First-principles data

Q: What does DFT (PBE) give for Co4AlSi3 (space group R3)?
A: The unit-cell volume (hexagonal axes, 24 atoms) is 268.3 Å³.

Q: What does DFT (PBEsol) give for BaZn2 (space group Imma)?
A: The unit cell volume (Z = 4) is 292.6 Å³.

Q: What does DFT (PBEsol) give for Li4ZrS4 (space group I-42m)?
A: The unit cell volume is 385.7 Å³ and the number of formula units Z is 2.

Q: What does DFT (PBEsol) give for Na2ClF (space group P4/mmm)?
A: The cell volume is 71.77 Å³ and the number of atoms in the cell is 4.

Task: estimate the PET-OMat-S (machine-learned potential) result for FeSn (space group Cmmm).
Answer: cell volume V 217.7 Å³ and number of formula units Z 6

Q: What does r²SCAN+D3(BJ) give for C4H20B4Cl2N2O6 (space group P-1)?
A: The volume of the unit cell is 352.0 Å³ and the number of atoms in the cell is 38.

Task: estimate the r2SCAN meta-GGA result for ScNbPt6 (space group P4/mmm).
Answer: cell volume V (Z = 1) 125.8 Å³

Q: What does r²SCAN0 give for Y16Al15RhO48 (space group P-1)?
A: The volume of the unit cell is 807.2 Å³ and the number of formula units Z is 1.

Task: estimate the PET-MAD-S 1.6 (machine-learned potential) result for TiW (space group Cmmm).
Answer: volume of the unit cell (4 atoms) 64.48 Å³

Q: What does PET-OMat-S (machine-learned potential) give for MnCdSeTe (space group P3m1)?
A: The volume of the unit cell (Z = 1) is 97.56 Å³.

Q: What does r2SCAN meta-GGA give for CuAlGeTe4 (space group I-4)?
A: The volume of the unit cell is 416.4 Å³, the number of formula units Z is 2 and the volume per atom is 29.74 Å³.

Q: What does SevenNet-0 (machine-learned potential) give for Zr3GeO8 (space group Pmmm)?
A: The unit-cell volume (Z = 1) is 150.1 Å³.

Task: estimate the r²SCAN+rVV10 result for 2H-silver aluminate.
Answer: cell volume 87.28 Å³ and number of atoms in the cell 8

Q: What does r²SCAN+rVV10 give for RbSbF6 (space group R-3)?
A: The volume of the unit cell (hexagonal axes, 24 atoms) is 367.9 Å³.

Q: What does PBE+U give for Sm2CoPtO6 (space group P21/c)?
A: The conventional cell volume is 245.2 Å³ and the number of atoms in the cell is 20.

Q: What does SCAN+rVV10 give for CdPbS2 (space group P4/mmm)?
A: The volume of the conventional unit cell is 92.57 Å³ and the number of atoms in the cell is 4.

Task: estimate the DFT (PBEsol) result for copper tantalum selenide (space group P-43m).
Answer: conventional cell volume (8 atoms) 175.8 Å³ and volume per atom 21.97 Å³

Q: What does HSE06+D3 give for triarsenic acid (space group P-1)?
A: The volume of the conventional unit cell is 181.8 Å³, the number of formula units Z is 1 and the volume per atom is 10.10 Å³.

Task: estimate the r²SCAN+U result for Fe3Ti4O13 (space group Cm).
Answer: cell volume 457.6 Å³ and number of atoms in the cell 40

Task: estimate the DFT (PBEsol) result for KLaHf2O6 (space group Amm2).
Answer: unit cell volume (Z = 2) 272.3 Å³

Q: What does r²SCAN+rVV10 give for Rb3BiO4 (space group Pmn21)?
A: The unit cell volume is 403.4 Å³ and the number of formula units Z is 2.

Task: estimate the r²SCAN+rVV10 result for Th3CO3Se (space group R3m).
Answer: conventional cell volume (hexagonal axes) 443.0 Å³, number of atoms in the cell 24 and volume per atom 18.46 Å³

Q: What does r2SCAN meta-GGA give for CsIn4I5 (space group I4/m)?
A: The unit cell volume is 919.1 Å³ and the number of formula units Z is 2.

Q: What does mBEEF give for RbSrIrH6 (space group F-43m)?
A: The cell volume V is 511.9 Å³ and the number of atoms in the cell is 36.

Q: What does r²SCAN+rVV10 give for NaSn3Te4 (space group Cmmm)?
A: The unit cell volume is 491.5 Å³ and the number of formula units Z is 2.

Q: What does HSE06 hybrid DFT give for AgAuSe (space group Cmme)?
A: The volume of the unit cell (12 atoms) is 337.1 Å³.

Q: What does r2SCAN meta-GGA give for BaMgCd4P4 (space group P-3m1)?
A: The conventional cell volume (Z = 1) is 230.8 Å³.

Q: What does DFT (PBEsol) give for Ta2MoSi6 (space group C222)?
A: The volume of the conventional unit cell is 251.6 Å³ and the number of formula units Z is 2.

Q: What does r²SCAN+U give for MnF3 (space group P212121)?
A: The volume of the conventional unit cell is 200.3 Å³ and the number of formula units Z is 4.

Q: What does r²SCAN+rVV10 give for Rb3BrCl6 (space group Pbam)?
A: The conventional cell volume is 613.6 Å³ and the number of formula units Z is 2.

Task: estimate the optB88-vdW result for Co3RhAs4 (space group Pm).
Answer: unit cell volume 115.6 Å³ and number of atoms in the cell 8

Q: What does PET-OMat-S (machine-learned potential) give for gold?
A: The volume of the conventional unit cell (4 atoms) is 71.76 Å³.